DFT results

alpha-LiUO2(PO4) [P-1] by r2SCAN => density-of-states mass of conduction electrons 22 mₑ, CB effective density of states at 300 K 2.5e+21 cm⁻³, energy separation to the next conduction band 0.05 eV, hole effective mass 10 mₑ, density of states effective mass of holes 6.7 mₑ, effective density of states for holes at T = 300 K 4.4e+20 cm⁻³
ScGaO3 [#194] by r2SCAN => magnetic moment 0.00 μB/atom
Sc2MgPt2 [Immm] by r2SCAN => imaginary dielectric function ε2 (interband only) at 3 eV 9.4, imaginary dielectric function ε2 (interband only) at 5 eV 8.4
NbRuRhIr [#47] by r2SCAN => EFG Vzz (Nb) 1.20 ×10²¹ V/m², (Vxx − Vyy)/Vzz at the Nb site 0.71, size of the Nb NMR quadrupolar coupling CQ 9.32 MHz, highest Nb NQR frequency 1.49 MHz, (Vxx − Vyy)/Vzz at the Ru site 0.56
Sr2Ti3O8 [C2/m], Sc substituting for Ti (site 2 of 2), 1 in 6 by RS-DDH => theoretical largest gap near EF 3.714 eV, theoretical ε(lowest unoccupied) − ε(highest occupied) 0.536 eV, net spin magnetization integrated over the cell 1 μ_B, max. atomic spin moment ms 0.233 μ_B
K2NaAlF6 [Fm-3m] by r2SCAN => average Bader volume of K 18.0 Å^3, average Bader volume of Na 7.4 Å^3, average Bader volume of Al 3.0 Å^3, average Bader volume of F 14.3 Å^3
Ca2Ge7O16 [#117], missing germanium atom, 2d site at (0, 0.5, 0.5) by r2SCAN with HSE06 band edges (remark: further charges may be stable) => emission FWHM at 300 K for electron capture in charge state +1 0.75 eV
amorphous hafnium aluminum oxide (Hf0.72Al0.28O1.86) by r2SCAN+rVV10 (remark: a learned potential made the glass; this method failed its lab check; its conductivities tend to be low) => diffuson thermal conductivity (Allen-Feldman) at 300 K 0.857 W/mK, Dth at 300 K 0.334 mm²/s